Q: What does DFT-r2SCAN give for tetragonal yttrium nickel phosphide (YNiP$_2$) in P4/nmm?
A: The computed band gap is 0.0 eV.

Task: estimate the r²SCAN+rVV10 result for cubic RbAsCl$_6$ in F$\bar{4}$3m.
Answer: band centre from the valence band top (filled shells, Cl 3p) -1.62 eV

Q: What does DFT-r2SCAN give for Ti4RhC2S in P-6m2?
A: The reflectance (450 nm) is 45 %, the reflectance (550 nm) is 52 %, the reflectance (633 nm) is 49 % and the reflectance (650 nm) is 48 %.

Q: What does HSE06 with spin–orbit coupling give for mobile electrons in monoclinic TiGeO$_4$ in P2$_1$/c?
A: The highest power factor over relaxation time (with a coefficient of at least 100 microvolt per K, 300 K) is 5.3 ×10¹⁰ W/(m K² s).